Computed values

Within HSE06+SOC, tetragonal BiOS (space group I4/mmm, no. 139) is found to have a S_undoped(600 K) with DOS scattering of -750 uV/K and a S_undoped(900 K) with DOS scattering of -506 uV/K.
Within HSE06+SOC, Y3GaC (space group Pm-3m) is found to have a S_undoped(300 K) with DOS scattering of 22 uV/K, a S_undoped(600 K) with DOS scattering of 18 uV/K and a S_undoped(900 K) with DOS scattering of 5 uV/K.